Calculated properties

RhAsS [P213] by PET-OMAD-S (machine-learned potential) => lowest optical phonon at the zone centre (negative if imaginary) 132.6 cm⁻¹, mean linear thermal expansion coefficient at 300 K 7.062 10⁻⁶/K, mean Grüneisen parameter at 300 K 1.379, heat capacity at constant pressure at 300 K 67.02 J/(mol K), entropy at 298.15 K 74.19 J/(mol K)
LaFe2SiB [I4mm] by DFT-r2SCAN => energy above hull 168 meV/atom, cohesive energy 5.13 eV/atom, states at Fermi level 0.53 per eV per atom, unenhanced Sommerfeld coefficient 6.25 mJ/(mol K²), density 6.19 g/cm³
MnP-type palladium monogermanide (PdGe) [Pnma], element: Pd by r2SCAN, harmonic, at constant volume => harmonic heat capacity at 298 K by r2SCAN 47.6 J/(mol K)
La12InSi5 [Immm] by DFT-r2SCAN => energy above hull 22 meV/atom, cohesive energy 4.62 eV/atom, states at Fermi level 0.81 per eV per atom, unenhanced Sommerfeld coefficient 34.6 mJ/(mol K²), density 5.75 g/cm³